## HfCu2Mg2SiO8 in C2/m, #12
DFT (r2SCAN) results
average distance between Hf and its 6 nearest neighbours: 2.057 Å
average distance between Si and its 6 nearest neighbours: 1.833 Å